Computed values

compound & symmetry & method & result \\
\hline
triclinic BaZr(IO₃)₆ & P-1, triclinic & r2SCAN & shortest I–O distance 1.78 Å; shortest Zr–O distance 2.06 Å; shortest Ba–O distance 2.71 Å \\
tetragonal MnGa₄Al & I4/mcm, tetragonal & r2SCAN & shortest Mn–Al distance 2.46 Å; shortest Mn–Ga distance 2.62 Å \\
Rh6PdPt & C2/m & r2SCAN & shortest Rh–Pd distance 2.70 Å; shortest Rh–Pt distance 2.70 Å; shortest Rh–Rh distance 2.70 Å \\
tetragonal Zr₂RuZn & P4/mmm, tetragonal & r2SCAN & shortest Zr–Ru distance 2.83 Å; shortest Zr–Zn distance 2.88 Å \\
monoclinic Cs₂Ag₂CaCl₆ & C2/m, monoclinic & r2SCAN+rVV10 & shortest Ag–Cl distance 2.44 Å; shortest Ca–Cl distance 2.70 Å; shortest Cs–Cl distance 3.46 Å \\
TaNb14Zn & P4/mmm & r2SCAN & shortest Nb–Nb distance 2.82 Å; shortest Ta–Nb distance 2.84 Å; shortest Nb–Zn distance 2.88 Å \\
Li2CaZrS4 & P2/m & r2SCAN & shortest Zr–S distance 2.55 Å; shortest Li–S distance 2.61 Å; shortest Ca–S distance 2.75 Å \\
NiAs-type lanthanum monoiodide & - & r2SCAN+rVV10 & shortest La–I distance 3.33 Å \\
CuN4S4Cl2 & Pnma & r2SCAN+rVV10 & shortest N–S distance 1.62 Å; shortest Cu–Cl distance 2.28 Å \\
tetragonal BaAuIn₃ & I4mm, tetragonal & r2SCAN & shortest Au–In distance 2.74 Å; shortest Ba–In distance 3.64 Å \\
tetragonal Cs₂HgSeBr₆ & I4/mmm, tetragonal & r2SCAN+rVV10 & shortest Hg–Br distance 2.50 Å; shortest Se–Br distance 2.58 Å; shortest Cs–Br distance 3.97 Å \\
rhombohedral Na₆PoO₆ & R-3, rhombohedral & r2SCAN & shortest Po–O distance 2.08 Å; shortest Na–O distance 2.29 Å \\
tetragonal HgMn(SeCN)₄ & I-4, tetragonal & r2SCAN & shortest C–N distance 1.17 Å; shortest C–Se distance 1.79 Å; shortest Mn–N distance 2.03 Å; shortest Hg–Se distance 2.71 Å \\
trigonal Pt₂CuZn₃ & P-3m1, trigonal & r2SCAN & shortest Cu–Zn distance 2.58 Å; shortest Pt–Zn distance 2.58 Å \\
C9H10ClNO2 & P-1 & r2SCAN+rVV10 & shortest H–O distance 0.98 Å; shortest H–N distance 1.03 Å; shortest C–H distance 1.08 Å; shortest C–N distance 1.33 Å; shortest C–O distance 1.34 Å; shortest C–C distance 1.37 Å \\
tetragonal Sc₂GaAlC & P4/mmm, tetragonal & r2SCAN & shortest Al–C distance 1.96 Å; shortest Sc–C distance 2.26 Å; shortest Sc–Ga distance 2.99 Å \\
monoclinic Tl₃GdBr₆ & P2₁/c, monoclinic & r2SCAN+rVV10 & shortest Gd–Br distance 2.82 Å; shortest Tl–Br distance 3.22 Å \\
monoclinic PbPuV₂O₈ & C2/m, monoclinic & r2SCAN & shortest V–O distance 1.65 Å; shortest Pu–O distance 2.20 Å; shortest Pb–O distance 2.53 Å \\
Pb4MnSb3O13 & Cm & r2SCAN+U & shortest Sb–O distance 1.92 Å; shortest Mn–O distance 1.97 Å; shortest Pb–O distance 2.27 Å \\
CaWN3 & C2/m & r2SCAN & shortest N–N distance 1.33 Å; shortest W–N distance 1.77 Å; shortest Ca–N distance 2.33 Å \\
tetragonal Fe₂Al & I4/mmm, tetragonal & r2SCAN & shortest Fe–Fe distance 2.46 Å; shortest Fe–Al distance 2.57 Å \\
triclinic C₃₄H₃₂CoN₆O₆ & P-1, triclinic & r2SCAN+rVV10 & shortest Co–O distance 2.06 Å \\
Au3TaSe4 & P-43m & r2SCAN+rVV10 & shortest Ta–Se distance 2.51 Å; shortest Au–Se distance 2.57 Å \\
tetragonal CaAu₂Zn₆ & P4/mmm, tetragonal & r2SCAN & shortest Au–Zn distance 2.62 Å; shortest Zn–Zn distance 2.68 Å; shortest Ca–Au distance 3.15 Å \\